{"compound": "BaPoO3", "space_group": "Pm-3m", "method": "r2SCAN+rVV10", "cell volume V (5 atoms) [Å³]": 85.15, "volume per atom [Å³]": 17.03}
{"compound": "AlB2P3", "space_group": "P3m1", "method": "PET-OMAD-S+D3(BJ) (machine-learned potential)", "volume of the conventional unit cell [Å³]": 82.92, "number of atoms in the cell": 6}
{"compound": "wurtzite InAs", "method": "DFT-PBE", "unit-cell volume (4 atoms) [Å³]": 118.4}
{"compound": "Ni3Fe3O8", "space_group": "Cm", "method": "r2SCAN+U", "unit cell volume [Å³]": 294.6, "number of atoms in the cell": 28}
{"compound": "Sc4AgAl3", "space_group": "Pmmm", "method": "DFT (LDA)", "conventional cell volume (Z = 1) [Å³]": 146.9}
{"compound": "Y2CdSe4", "space_group": "P3m1", "method": "DFT (LDA)", "unit cell volume (7 atoms) [Å³]": 221.5}
{"compound": "Ga3PAs2", "space_group": "Imm2", "method": "DFT-r2SCAN", "conventional cell volume [Å³]": 262.3, "number of atoms in the cell": 12}
{"compound": "RbKBa6", "space_group": "P-6m2", "method": "DFT-r2SCAN", "unit-cell volume [Å³]": 567.3, "number of formula units Z": 1}